Simulation summary

DFT-r2SCAN predicts that Na$_8$SnP$_4$ [Fd-3m, no. 227] has an isochoric specific heat capacity (298 K) of 0.716 kJ/(kg K). DFT-r2SCAN predicts that ZrFe [Pm-3m, no. 221] has a Néel temperature of 357 K, a T$_{MF}$ of 507 K, a T$_{CW}$ of 428 K and a minimum spin-wave velocity of 38 km/s. DFT-PBEsol predicts that the (100) surface of ScNi2P2 [I4/mmm] (5.6 Å film) has a calculated band gap of 0.00 eV. r²SCAN+rVV10 predicts that amorphous Si$_{0.82}$Al$_{0.18}$O$_{0.378}$N$_{1.021}$ (remark: a learned potential made the glass) has a harmonic phonon specific heat at 500 K of 0.964 kJ/(kg K) and a harmonic phonon specific heat at 600 K of 1.03 kJ/(kg K). DFT-r2SCAN predicts that F₆InSc [#148] has a bulk modulus B of 13 GPa. WC predicts that Pb$_2$MgSSe$_2$ [Imm2, no. 44] has a cell volume per atom of 25.4 Å^3/atom. r²SCAN + spin-orbit coupling predicts that Rb$_3$Au$_7$ [Cmmm, no. 65] (remark: The undoped crystal's own electrons and holes change the coefficient by 10 μV/K or more up to 10²¹ per cm³ at 300 K, up to 10²¹ at 600 K and up to 10²¹ at 900 K, and the second set's often at heavier doping and lower temperature too. Those values, of which some even have their sign reversed, hang on the overlap, and on giving electrons and holes the same relaxation time. r2SCAN can close a real gap. HSE06 gives these bands no gap) has a S (undoped, τ ∝ 1/DOS, 300 K) of -7 μV/K, a S (undoped, τ ∝ 1/DOS, 600 K) of -9 μV/K and a S (undoped, τ ∝ 1/DOS, 900 K) of -4 μV/K. DFT-r2SCAN gives GaRuSbO$_6$ [P4$_2$nm, no. 102] a one-dimensional rms displacement of Ga atoms at 0 K of 0.035 Å, a one-dimensional rms displacement of Ru atoms at 0 K of 0.028 Å, a one-dimensional rms displacement of Sb atoms at 0 K of 0.028 Å and a one-dimensional rms displacement of O atoms at 0 K of 0.051 Å.